InSbS3 (Pnma), S-on-Sb antisite (S_Sb), at the allowed chemical potentials that minimize its formation energy
functional: r2SCAN+rVV10 with HSE06 band edges
formation energy at the VBM for charge state +1: 0.39 eV
formation energy at the VBM for charge state 0: 1.30 eV
formation energy at the VBM for charge state -1: 2.23 eV

Sr6TaO8 (Fm-3m), 300 K
functional: DFT-r2SCAN
remark: metallic, and in good metals electrons carry most of the heat; the lattice part leaves out scattering by electrons, so may be too high
phonon thermal conductivity (κ_ph): 2.4 W m⁻¹ K⁻¹
monoisotopic lattice thermal conductivity: 2.4 W m⁻¹ K⁻¹
κ_ph with boundary scattering for 100 nm grains: 1.7 W m⁻¹ K⁻¹
thermal diffusivity of the lattice: 1.2 mm²/s
volumetric specific heat at constant volume: 2.05 MJ/(m³ K)
heat-capacity-weighted relative anharmonic linewidth (% of phonon frequency): 4.7

RbKZrF6 (P312)
functional: DFT-PBEsol
lowest zone-center optical phonon frequency (negative if imaginary): 26.51 1/cm
average high-frequency dielectric constant: 1.925
mean long-wavelength refractive index: 1.387
birefringence n_∥ − n_⊥ relative to the optic axis: -0.030

CuTe(001) (Pmmn)/CaF2(111) (Fm-3m) stack
functional: r2SCAN+rVV10
shortest nearest-neighbour distance across the interface: 3.38 Å
dipole potential step across the interface: -0.21 eV

Pd2B(010) (Pnnm)/LaScO3(100) (Pnma) stack
functional: r2SCAN+rVV10
remark: this method failed a lab check: work of separation
W_sep: 1.55 J/m^2

ScNiP(100) surface (Pnma), NSP calculation
functional: DFT-r2SCAN
work function φ: 2.6 eV

ordered Cs1.5Rb0.5TlH3 (P-3m1)
functional: DFT-HSE06
calculated band gap: 2.1 eV

AlP0.875As0.125/GaP0.5625As0.4375 heterostructure on GaAs0.375P0.625(001)
functional: HSE06 with spin–orbit coupling
conduction band lineup (GaP0.5625As0.4375 measured from AlP0.875As0.125): 0.659 eV
valence band lineup (AlP0.875As0.125 measured from GaP0.5625As0.4375): -0.763 eV
calculated band gap E_g of AlP0.875As0.125: 2.123 eV
calculated band gap E_g of GaP0.5625As0.4375: 2.020 eV

LaMgPd4Sb2 (R-3m)
functional: DFT-r2SCAN
absorption cross section per particle volume (C_abs/V) for a small sphere immersed in water, 400 to 700 nm: 21 μm²/μm³
absorption cross section per particle volume (C_abs/V) for a small sphere immersed in water, 700 to 1350 nm: 6.0 μm²/μm³

BiAlO3 (R-3)
functional: r2SCAN+rVV10
magnitude of e²qQ/h at the Al site: 1.44 MHz
highest ν_NQR(Al): 0.433 MHz
oxygen electric field gradient (V_zz): 7.96 ×10²¹ V/m²
EFG asymmetry (O): 0.42
magnitude of e²qQ/h at the O site: 4.92 MHz
highest ν_NQR(O): 1.43 MHz

AlV3O9 (C2/c), holes
functional: HSE06 with spin–orbit coupling
remark: The holes are so heavy that they may hop rather than move in bands, which the calculation assumes
thermopower S with 1e+18 carriers/cm³ at 300 K: 765 μV K⁻¹
thermopower S with 1e+19 carriers/cm³ at 300 K: 567 μV K⁻¹
thermopower S with 1e+20 carriers/cm³ at 300 K: 367 μV K⁻¹
thermopower S with 1e+21 carriers/cm³ at 300 K: 160 μV K⁻¹

Ba4Hf3O10 (I4/mmm), interstitial Ba
functional: DFT-HSE06
remark: further charges may be stable
(2+/+) level relative to the valence band maximum: 4.60 eV
(2+/+) level's depth below the conduction band minimum: 0.59 eV
(+/0) level relative to the valence band maximum: 4.73 eV
donor ionization energy (+/0): 0.46 eV

a-Al0.8B0.2O1.5 on top of GaN
functional: r2SCAN with hybrid band edges
remark: a learned potential made the glass; this method failed a lab check: barrier for electrons
CBO (Al0.8B0.2O1.5 minus GaN): 3.15 eV

ordered NbSe1.5S0.5 (P-6m2)
functional: DFT-HSE06
calculated band gap: 0.0 eV

LaSc2Mg3 (P4/mmm)
functional: DFT-r2SCAN
magnetic moment: 0.0 Bohr magnetons per atom

a-ZrO2 covered by crystalline Ti3YC4
functional: r2SCAN with HSE06 band edges
remark: a learned potential made the glass; doubtful
barrier height Φ_Bp: 4.374 eV

KHg2NpBr8 (P-1)
functional: r2SCAN+rVV10
repeat distance per layer in the bulk: 6.28 Å
distance of closest approach between atoms of different layers: 3.15 Å

rutile SnO2 (P42/mnm), Al-Zn pair (Al_Sn–Zn_Sn)
functional: DFT-HSE06
(2−/3−) level relative to the valence band maximum: 2.17 eV
(2−/3−) level's depth below the conduction band minimum: 0.67 eV

SrPt3As (I4mm)
functional: DFT-r2SCAN
Bader volume averaged over Sr sites: 16.7 Å³
Bader volume averaged over Pt sites: 21.2 Å³
Bader volume averaged over As sites: 16.1 Å³

ordered W0.75Mo0.25SeS (P-6m2)
functional: r2SCAN+rVV10
electron eff. mass (ab plane): 0.29 m0

Cu2RhF6 (Pnnm)
functional: r2SCAN+U
Cu–F nearest-neighbor distance: 1.98 Å
Rh–F nearest-neighbor distance: 1.99 Å

CsPt2Se3 (R-3m)
functional: r2SCAN+rVV10
first-order pressure coefficient of the electronic gap: -43.4 meV/GPa
calculated dE_g/d ln V: 1.26 eV
calculated V(∂E_g^dir/∂V): 1.26 eV
bulk modulus: 29.0 GPa

BaO(100) (Fm-3m)/KDyS2(10-11) (R-3m) stack
functional: r2SCAN+rVV10
W_sep: 0.369 J/m^2
shortest nearest-neighbour distance across the interface: 2.61 Å
dipole potential step across the interface: 0.426 eV

Rb3YSc2Se6 (C2/m)
functional: r2SCAN+rVV10
yttrium electric field gradient (V_zz): 1.77 ×10²¹ V/m²
EFG asymmetry (Y): 0.13
scandium electric field gradient (V_zz): 0.25 ×10²¹ V/m²
EFG asymmetry (Sc): 0.19
magnitude of e²qQ/h at the Sc site: 1.35 MHz
highest ν_NQR(Sc): 0.287 MHz